Simulation summary

Q: What does MACE-MPA-0 (machine-learned potential) give for Li2CaSiO4 (I-42m)?
A: The cell volume V is 171.6 Å³ and the number of atoms in the cell is 16.

Q: What does r2SCAN meta-GGA give for Hf4NiSi (P4/mcc)?
A: The volume of the unit cell is 218.6 Å³ and the number of formula units Z is 2.

Task: estimate the r2SCAN meta-GGA result for Ca5RhPd2 (Pbam).
Answer: unit-cell volume (Z = 2) 411.0 Å³ and volume per atom 25.69 Å³

Task: estimate the BEEF-vdW result for NiIr2Se4 (C2/m).
Answer: cell volume V (Z = 2) 265.6 Å³

Task: estimate the PET-OMat-S (machine-learned potential) result for Rb2KVF6 (Fm-3m).
Answer: conventional cell volume 743.2 Å³ and number of atoms in the cell 40

Task: estimate the DFT (PBE) result for CeCu3Al6 (Amm2).
Answer: unit-cell volume (20 atoms) 342.0 Å³ and volume per atom 17.10 Å³

Q: What does HISS give for RePt2 (Cmcm)?
A: The cell volume V is 175.0 Å³ and the number of formula units Z is 4.

Q: What does DFT (PBEsol) give for Y3Ag2Ga (P4/mmm)?
A: The unit cell volume is 135.9 Å³ and the number of atoms in the cell is 6.

Task: estimate the r²SCAN+rVV10 result for LiBa2Bi (Fm-3m).
Answer: cell volume V 615.5 Å³ and number of formula units Z 4

Task: estimate the DFT (PBEsol) result for YPt2B2C (I4/mmm).
Answer: unit-cell volume 151.7 Å³ and number of atoms in the cell 12

Q: What does r²SCAN+SOC give for BaIr2 (P4332)?
A: The cell volume (Z = 4) is 307.0 Å³.

Q: What does r2SCAN meta-GGA give for CoSn2 (Fm-3m)?
A: The unit-cell volume (Z = 4) is 232.0 Å³.

Q: What does DFT (PBEsol) give for Cu2Fe2TeO6 (C2/m)?
A: The unit cell volume is 252.7 Å³, the number of formula units Z is 2 and the volume per atom is 11.48 Å³.

Task: estimate the DFT (PBE) result for CuMnO2 (P4/mmm).
Answer: unit-cell volume 42.11 Å³, number of atoms in the cell 4 and volume per atom 10.53 Å³

Q: What does PET-OMAD-S (machine-learned potential) give for Bi3Sb2Te2 (C2/m)?
A: The unit cell volume (14 atoms) is 475.2 Å³.

Task: estimate the DFT (PBEsol) result for Au4B (R-3m).
Answer: unit cell volume (hexagonal axes, 30 atoms) 479.8 Å³

Q: What does PET-MAD-S 1.6 (machine-learned potential) give for Cd3HgS3Te (Pmm2)?
A: The unit cell volume (8 atoms) is 221.9 Å³.

Task: estimate the DFT-LDA result for PbHfO3 (R3m).
Answer: volume of the unit cell (hexagonal axes, 15 atoms) 207.7 Å³

Q: What does DFT-LDA give for Co2Pd2GeSi3 (Pm)?
A: The cell volume V is 104.0 Å³ and the number of formula units Z is 1.

Task: estimate the vdW-DF-cx result for LiTlS (R-3m).
Answer: unit cell volume (hexagonal axes) 412.9 Å³ and number of atoms in the cell 18

Q: What does PET-MAD-S 1.6 (machine-learned potential) give for TlIn3PAs3 (Amm2)?
A: The cell volume is 452.3 Å³, the number of atoms in the cell is 16 and the volume per atom is 28.27 Å³.

Q: What does PBE+D3(BJ) give for CdBrI (P-4m2) (remark: doubtful)?
A: The cell volume (Z = 2) is 220.1 Å³.

Q: What does PET-OMat-S (machine-learned potential) give for PbSnGe2 (P-4m2)?
A: The unit cell volume is 127.1 Å³, the number of atoms in the cell is 4 and the volume per atom is 31.77 Å³.

Task: estimate the DFT (PBEsol) result for Pb2TiTaO6 (P4/mmm).
Answer: unit cell volume (10 atoms) 127.0 Å³

Q: What does DFT (PBEsol) give for Ga3NP2 (P3m1)?
A: The unit-cell volume is 102.6 Å³, the number of formula units Z is 1 and the volume per atom is 17.09 Å³.

Q: What does HSE06 hybrid DFT give for Rb3K3Te2SSe3 (R3)?
A: The unit cell volume (hexagonal axes, Z = 3) is 1434 Å³.

Task: estimate the MACE-MPA-0 (machine-learned potential) result for LiTaO3 (R-3c).
Answer: cell volume (hexagonal axes) 328.5 Å³ and number of formula units Z 6

Q: What does SevenNet-0 (machine-learned potential) give for Hf (R-3m)?
A: The unit cell volume (hexagonal axes) is 202.4 Å³, the number of atoms in the cell is 9 and the volume per atom is 22.49 Å³.

Task: estimate the r²SCAN+rVV10 result for GeSF2 (Pnna).
Answer: cell volume V 292.2 Å³ and number of formula units Z 4

Q: What does rev-vdW-DF2 give for CaZnOSe (R3m)?
A: The volume of the unit cell (hexagonal axes) is 225.4 Å³ and the number of formula units Z is 3.

Q: What does MS1 give for BiTaO4 (I41/amd)?
A: The unit cell volume is 380.6 Å³, the number of atoms in the cell is 24 and the volume per atom is 15.86 Å³.

Q: What does DFT (PBE) give for Sc6BiSb (P-6m2)?
A: The unit cell volume (8 atoms) is 185.1 Å³.